Simulation summary

Crystal & Space group & Case & Method & Elastic constant C44 [GPa] & Poisson's ratio (Hill average) & Longitudinal speed of sound in a polycrystal [km/s] & Transverse speed of sound in a polycrystal [km/s] & Elastic Debye temperature [K] \\
\hline
NaLiCo$_2$O$_4$ & R$\bar{3}$m, No. 166 & superlattice with 1/1 periodicity & PET-MAD-S 1.6 (machine-learned potential) & 65.72 & 0.243 & 7.313 & 4.258 & 685.6 \\